First-principles data

Crystal & Space group & System & Functional & Remark & Result \\
\hline
BiPS4 & Ibca & (101) surface, ending in BiS4 over S, from the bulk band edges & r2SCAN+rVV10 & - & surface ionization energy 6.15 eV \\
C$_6$H$_2$Cl$_4$InN$_2$S$_4$ (001) surface & Cmcm & terminated by 0.5 Cl (out of S$_2$Cl), with a half-occupied layer of InCl$_2$, N, S$_2$Cl$_{0.5}$ (out of S$_2$Cl), 2 C, C$_2$H$_2$, 2 C and S$_2$Cl beneath, from the bulk band edges & r2SCAN+rVV10 & - & surface ionization energy 6.62 eV \\
delafossite ScAgO2 & R-3m & (11-20) surface, 6.4 Å film & MGGAC & - & surface ionization energy 5.12 eV \\
Al$_4$Si$_3$O$_{12}$ (011) surface & Pnma & - & r²SCAN & - & surface ionization energy 7.06 eV \\
PbMn$_2$Br$_6$ (lead manganese bromide) & - & 2D sheet & r²SCAN & - & ionization energy 6.70 eV \\
MnInF3 & P-1 & (100) surface, ending in In over F, from the bulk band edges & r2SCAN+U+rVV10 & - & surface ionization energy 4.89 eV \\
Sc-Nb-Co-Bi compound ScNbCo$_2$Bi$_2$ & Pmn2$_1$ & (001)-oriented surface, Co-terminated, with ScBi beneath, from the bulk band edges & r²SCAN & - & surface ionization energy 4.06 eV \\
DyNiBi & F-43m & (100) surface, ending in DyBi over Ni, from the bulk band edges & r²SCAN & 4f levels left out & surface ionization energy 3.39 eV \\